Calculated properties

InGa2Al3Se3S3 (space group P31m, trigonal) by rVV10 => unit cell volume (12 atoms) 296.6 Å³
BiPb2TaO6 (space group Fm-3m, cubic) by PBEsol => unit-cell volume (Z = 4) 614.6 Å³
Rh2PdZn3 (space group P4/mmm, tetragonal) by PET-MAD-S 1.6 (machine-learned potential) => unit cell volume (6 atoms) 80.95 Å³
Na3WO4Cl (space group P4/nmm, tetragonal) by LDA => cell volume V 279.0 Å³, number of atoms in the cell 18
RbAg2TiF8 (space group P-1) by r2SCAN => conventional cell volume 196.7 Å³, number of formula units Z 1
ScNiCr2O6 (space group R3, rhombohedral) by MACE-MPA-0 (machine-learned potential) (remark: not the ground state) => unit-cell volume (hexagonal axes) 313.0 Å³, number of formula units Z 3, volume per atom 10.43 Å³
ordered Ge0.75Si0.25O2 (space group Pmmm, orthorhombic) by rigid-ion Morse (force field) => volume of the unit cell (12 atoms) 109.7 Å³
Sn3SiS4Te4 (space group P1, triclinic) by r2SCAN+rVV10 => unit cell volume 385.4 Å³, number of formula units Z 1, volume per atom 32.12 Å³
Ni2Pd2Pt (space group R-3m, rhombohedral) by r2SCAN => volume of the unit cell (hexagonal axes) 204.9 Å³, number of formula units Z 3
Cr2C (space group I4/mcm) by r2SCAN => unit cell volume (12 atoms) 106.5 Å³
Ti3VC2Si2 (space group P3m1, trigonal) by MS1 => unit-cell volume 99.61 Å³, number of atoms in the cell 8
CuAlF6 (space group R-3, rhombohedral) by SevenNet-l3i5 (machine-learned potential) => unit cell volume (hexagonal axes) 275.8 Å³, number of formula units Z 3